Computed values

Formula; Symmetry; System; Functional; Calculated band gap [eV]
Ge4SiC5; Cm; +1% uniaxial strain along [010]; WC; 0.00
tetragonal Na2SrAsF; No. 123; -; r2SCAN; 1.13
tetragonal Ca2Ni3PtGe4; No. 115; -; r2SCAN; 0.00
triclinic C12H14N2O4Zn; No. 2; -; r2SCAN+rVV10; 1.87